With DFT (r2SCAN), we obtain for LaCu2F8 in C2 an energy of cohesion of 4.38 eV/atom and a density ρ of 4.85 g/cm^3.
Calculations on O1-nickel dioxide in P-3m1 with r2SCAN+rVV10 yield an energy of cohesion of 4.46 eV/atom and a density ρ of 5.22 g/cm^3.
With DFT (r2SCAN), we obtain for BaSr2Ga in I4/mmm an energy of cohesion of 2.33 eV/atom and a density ρ of 3.58 g/cm^3.
With DFT (r2SCAN), we obtain for cubic RuYbRa₂O₆ in Fm-3m an energy of cohesion of 5.41 eV/atom and a density ρ of 9.26 g/cm^3.